[DFT (PBEsol)] Ti8CoZn3 in P4/mmm, +3% shear strain between [110] and [001]: calculated band gap = 0.00 eV
[DFT (PBEsol)] AgInS in No. 166 (remark: doubtful: the average over energy may be far from the value at the Fermi level itself, and can even change the other way): electronic DOS in a window of about ±0.4 eV centered on the Fermi energy = 0.202 states/eV per atom
[DFT (r2SCAN)] Zn4Cd12S4AsSe11 in No. 156: unit-cell edge length a = 8.339 Å, lattice parameter c = 14.00 Å
[HSE06 with spin–orbit coupling] Pd2As in Cmc21: undoped electrical conductivity over relaxation time along the c axis at 300 K = 190 ×10¹⁸ per Ω m s, undoped electrical conductivity over relaxation time along the c axis at 600 K = 190 ×10¹⁸ per Ω m s, undoped electrical conductivity over relaxation time along the c axis at 900 K = 190 ×10¹⁸ per Ω m s